Formula	Symmetry	Method	Cell volume V (4 atoms) [Å³]
InGaBi2	P3m1	PBE	146.8